Simulation summary

amorphous SiO2/WO3/Al2O3-doped SnO2 (10.5 mol% SiO2, 7.3 mol% WO3 and 4.7 mol% Al2O3) by r2SCAN meta-GGA (remark: a learned potential made the glass) → static dielectric constant 12.566
amorphous In2O3-ZnO-Al2O3-SnO2 (33.3 mol% In2O3, 15.6 mol% SnO2 and 8.5 mol% Al2O3, balance ZnO) by r2SCAN meta-GGA (remark: a learned potential made the glass) → static dielectric constant 13.972
amorphous Te47Ge31As12Se10 by r2SCAN meta-GGA (remark: a learned potential made the glass) → static dielectric constant 16.721
amorphous HfO2-Y2O3-La2O3 (26.8 mol% Y2O3 and 7.4 mol% La2O3, balance HfO2) by r2SCAN meta-GGA (remark: a learned potential made the glass) → static dielectric constant 19.572
amorphous B0.6C0.4 (1.971 g/cm3) by r2SCAN meta-GGA (remark: a learned potential made the glass) → static dielectric constant 13.670
amorphous Ge46Te28Se26 by r2SCAN meta-GGA (remark: a learned potential made the glass) → static dielectric constant 24.373
amorphous Sb32Ge5Se63 by r²SCAN+rVV10 (remark: a learned potential made the glass) → static dielectric constant 24.9
amorphous Al0.64Si0.36O0.72N0.64 by r2SCAN meta-GGA (remark: a learned potential made the glass) → static dielectric constant 8.687